DFT results

orthorhombic K$_3$CoI$_5$ (Pnma, no. 62) / r2SCAN+U+rVV10 / unit cell volume (Z = 4) 1425 Å³
Ag3Zn3In (P63/m) / MACE-MPA-0 (machine-learned potential) / unit cell volume 241.5 Å³ / number of atoms in the cell 14
triclinic SiGe$_3$N$_4$O$_2$ (P1, no. 1) / MACE-MPA-0+D3(BJ) (machine-learned potential) / unit cell volume 133.6 Å³ / number of formula units Z 1
trigonal Cs$_3$Nb$_2$BiO$_9$ (P-3m1, no. 164) / vdW-DF3-opt1 / unit-cell volume 217.9 Å³ / number of atoms in the cell 15
orthorhombic Rb$_2$Na$_4$MgSc$_4$HfO$_{12}$ (Pmma, no. 51) / HSE / cell volume 604.3 Å³ / number of formula units Z 2 / volume per atom 12.59 Å³
orthorhombic CaMgPd (Pnma, no. 62) / r²SCAN / unit cell volume (12 atoms) 268.3 Å³
tetragonal Sm$_2$Mg$_5$Ni$_2$Cd (P4/m, no. 83) / r²SCAN / volume of the conventional unit cell 425.4 Å³ / number of formula units Z 2
HfCo2Al (P4/mmm) / r²SCAN / unit-cell volume (16 atoms) 217.0 Å³ / volume per atom 13.56 Å³
rhombohedral AgGaSe$_2$ (R-3m, no. 166) / GGA-PBE / volume of the conventional unit cell (hexagonal axes) 249.6 Å³ / number of formula units Z 3
WZ AlAs / GGA-PBE / unit cell volume 94.17 Å³ / number of atoms in the cell 4
hexagonal diamond Si (P63/mmc) / rSCAN / unit cell volume 80.52 Å³ / number of atoms in the cell 4 / volume per atom 20.13 Å³
tetragonal TlPr$_4$Te$_3$ (I4/mmm, no. 139) / r2SCAN+rVV10 / unit cell volume 524.5 Å³ / number of atoms in the cell 16 / volume per atom 32.78 Å³
tetragonal Fe$_8$Co$_8$Ga$_5$Te$_4$ (P4/mmm, no. 123) / r²SCAN / unit cell volume 399.0 Å³ / number of atoms in the cell 25
monoclinic Pd$_3$Zn$_2$In$_2$ (C2/m, no. 12) / r²SCAN / conventional cell volume (Z = 2) 231.3 Å³
L12 AuAg$_3$ (Pm-3m, no. 221) / GGA-PBEsol / unit cell volume 66.84 Å³ / number of formula units Z 1 / volume per atom 16.71 Å³
tetragonal ordered Hg$_{0.5}$Zn$_{0.5}$Te (I-42d, no. 122) / SCAN+rVV10 / unit cell volume 489.6 Å³ / number of atoms in the cell 16
orthorhombic Zn$_2$ZrGe$_2$ (Cmcm, no. 63) / r²SCAN / cell volume V 330.9 Å³ / number of atoms in the cell 20
tetragonal Mg$_2$AgAlSe$_4$ (I-42m, no. 121) / MACE-MPA-0 (machine-learned potential) / unit-cell volume 418.6 Å³ / number of formula units Z 2
CoNiCuSn (Pmmm) / MACE-MPA-0 (machine-learned potential) / unit cell volume (Z = 1) 53.04 Å³
InPbI3 (Cmcm) / PET-OMAD-S (machine-learned potential) / unit cell volume 782.1 Å³ / number of formula units Z 4
W2V3 (Fmmm) / r²SCAN / unit cell volume 287.3 Å³ / number of formula units Z 4 / volume per atom 14.36 Å³
orthorhombic ordered In$_{0.5}$Al$_{0.5}$N (Pmn2$_1$, no. 31) / PET-OMat-S (machine-learned potential) / conventional cell volume 104.5 Å³ / number of atoms in the cell 8
orthorhombic MgInF$_5$ (Immm, no. 71) / GGA-PBEsol / volume of the conventional unit cell 192.6 Å³ / number of formula units Z 2
tetragonal Ba$_2$TiTaO$_6$ (P4/mmm, no. 123) / GGA-PBE / cell volume V (Z = 1) 136.7 Å³